Calculations on Fr3Ru2O8 (R-3m) with r²SCAN yield an absolute local spin moment on Ru including SOC of 0.58 μ_B and a net spin moment μ_S from a spin-orbit calculation of 2.99 μB per formula unit.
With r2SCAN+U, we obtain for SrGaMoO5 (C2/c) an enthalpy of formation of -2.44 eV per atom.
With r2SCAN + SOC, we obtain for hole carriers in ordered Mg0.5Cd0.5GeP2 (I-4) a maximum power factor divided by relaxation time at 300 K with a Seebeck coefficient magnitude of at least 100 μV/K of 14 ×10¹⁰ W/(m K² s).
With r²SCAN, we obtain for CaCu2Zn10 (Fmmm) an Im ε_inter at ħω = 0.5 eV of 150, an Im ε_inter at ħω = 0.75 eV of 74, an Im ε_inter at ħω = 1 eV of 49, an Im ε_inter at ħω = 1.25 eV of 29, an Im ε_inter at ħω = 1.5 eV of 24 and an Im ε_inter at ħω = 2 eV of 21.
With r²SCAN, we obtain for antiperovskite Co3CuN an Im ε_inter at ħω = 3 eV of 10 and an Im ε_inter at ħω = 5 eV of 11.
With r2SCAN+rVV10, we obtain for NiZr2Te4 (Cm) a rigidity modulus of 34.7 GPa, an E of 86.3 GPa, a lateral contraction ratio ν of 0.24, a ρ_calc of 6.85 g/cc, a bulk modulus −V(∂P/∂V) of 56.2 GPa and an A_U of 0.56.
Calculations on cubic YP(100) on trigonal La2O2Se(01-11) with r2SCAN+rVV10 yield a shortest nearest-neighbour distance across the interface of 2.27 Å and an interface dipole Δ of 0.739 eV.
Calculations on TiMo2 (I4/mmm) with r²SCAN (remark: metallic, and in good metals electrons carry most of the heat) yield a ratio of bulk modulus to shear modulus of 2.32, a longitudinal wave speed c_L of 6.16 km/s, a transverse sound velocity of 3.22 km/s, a Debye-averaged speed of sound of 3.60 km/s, a Debye temperature T_D of 429 K and a minimum lattice thermal conductivity κ_min of 1.1 W/m-K.